First-principles data

crystal & symmetry & method & color coordinate L* & CIE a* & color parameter b* & CIELAB chroma C* \\
\hline
hexagonal NbPtCu & P-6m2 & r²SCAN & 77 & 3 & -12 & 12 \\